wurtzite-derived Mg₂PN₃
functional: PET-OMat-S (machine-learned potential)
average lattice thermal conductivity at room temperature: 22.80 W/m-K
isotopically pure lattice thermal conductivity κ_pure at room temperature, averaged over x, y and z: 23.36 W/m-K

Ti₃NbSiC₂ (Cmcm, orthorhombic)
functional: PET-MAD-S 1.6 (machine-learned potential)
ΔE_f: -0.90 eV/atom

Ba2ScAlTe5 (Cmc21)
functional: r²SCAN+rVV10
mean atomic volume: 34.3 Å^3/atom

a-Se₀.₄₉Ge₀.₃As₀.₂₁
functional: r²SCAN+rVV10
remark: a learned potential made the glass
mean Z*_As: 0.43 e
mean Z*_Ge: 2.23 e
mean Z*_Se: -1.52 e